Calculated properties

Bi$_2$Sn$_8$HgIr$_9$ [P$\bar{3}$m1]; r2SCAN meta-GGA; formation energy: -0.17 eV/atom
GaRh$_5$Y$_5$ [Cmcm]; r2SCAN meta-GGA; states at the Fermi level: 0.50 per eV per atom
CoK$_2$FrO$_2$ [I4/mmm]; r2SCAN meta-GGA; nearest neighbours (Co–O): 1.74 Å; nearest neighbours (K–O): 2.73 Å; nearest neighbours (Fr–O): 3.24 Å
WN(0001) [P$\bar{6}$m2] on top of TiS$_3$(001) [P2$_1$/m]; r²SCAN+rVV10 (remark: this method failed a lab check: work of separation); work of separation: 3.24 J/m²
Y2NbCo2 [Immm]; r2SCAN meta-GGA; bulk modulus: 92 GPa
rock salt lanthanum monoselenide [Fm$\bar{3}$m]; r²SCAN+rVV10; plasma frequency: 5.59 eV; rms Fermi velocity: 7.22 ×10⁵ m/s; resistivity times mean free path: 12.2 ×10⁻¹⁶ Ω m²
AlBa$_3$S$_4$Br [Pnma], T = 600 K; r²SCAN+rVV10; lattice thermal conductivity within one 100 nm grain (a): 0.46 W/(m K); lattice thermal conductivity within one 100 nm grain (b): 0.55 W/(m K); lattice thermal conductivity within one 100 nm grain (c): 0.47 W/(m K)
PdCaTeO$_6$ [P$\bar{3}$1c]; r2SCAN meta-GGA; mean Bader basin volume (Ca): 12.3 Å³; mean Bader basin volume (Pd): 10.9 Å³; mean Bader basin volume (Te): 8.6 Å³; mean Bader basin volume (O): 14.1 Å³